Simulation summary

r2SCAN+SOC run on tetragonal MgZnSi2P4 (I-4) finished: undoped Seebeck coefficient (900 K) = -338 μV/K